{"compound": "C14H14N2O6Sn", "space_group": "C2/c", "method": "r2SCAN+rVV10", "volume [Å³/atom]": 9.8}
{"compound": "Rh6Zn5Ge", "space_group": "Cmmm", "method": "HSE", "calculated band gap [eV]": 0.00}
{"compound": "Ag3ScF6", "space_group": "P6322", "method": "r²SCAN", "strongest Raman line [cm-1]": 248, "strongest Raman line percent of area": 30, "strongest Raman line efficiency [×10⁻⁹ per cm per sr]": 24, "total Raman efficiency [×10⁻⁹ per cm per sr]": 81, "mean electronic permittivity": 2.79}
{"compound": "Ba2Pd4Zn3Sn", "space_group": "P-4m2", "method": "r²SCAN", "interband ε2 (3 eV)": 6.7, "interband ε2 (5 eV)": 4.1}
{"compound": "C16H15N2O3P", "space_group": "P-1", "method": "HSE", "calculated least direct gap [eV]": 3.71, "calculated band gap with spin-orbit coupling [eV]": 3.67}
{"compound": "Rh3Al", "space_group": "P63/mmc", "method": "GGA-PBEsol", "energy of formation [eV/atom]": -0.46}
{"compound": "WMoS3Se", "space_group": "Pmc21", "system": "sheet, 2 layers", "method": "r2SCAN+D3(BJ)", "remark": "doubtful", "surface electron affinity [eV]": 4.64}
{"compound": "BaGe7P12", "space_group": "R-3", "system": "temp. 300 K", "method": "r²SCAN", "lattice thermal conductivity within one 100 nm grain (a) [W/(m K)]": 2.4, "lattice thermal conductivity within one 100 nm grain (b) [W/(m K)]": 2.4, "lattice thermal conductivity within one 100 nm grain (c) [W/(m K)]": 1.9}
{"compound": "Mn3Pt4Ni4", "space_group": "Immm", "system": "-1.5% biaxial strain in the (001) plane", "method": "GGA-PBEsol", "remark": "not the ground state", "volume [Å³/atom]": 12.5}
{"compound": "Ba4AgAuO6", "space_group": "Cmcm", "system": "silver on the barium site, on the 8e position, fractional coordinates 0.35, 0, 0", "method": "r2SCAN with HSE06 band edges", "emission width at 300 K (hole capture at charge -3) [eV]": 0.49}
{"compound": "MgFeV(P2O7)2", "space_group": "P1", "method": "r2SCAN+U", "elastic constant (C45) [GPa]": -8.0, "elastic constant (C46) [GPa]": 0.4, "elastic constant (C56) [GPa]": 2.8}
{"compound": "WAg", "space_group": "Cmme", "method": "OFR2", "density of states within about 0.2 eV of the Fermi level [states/eV per atom]": 0.495, "mean Fermi velocity [10⁵ m/s]": 5.581}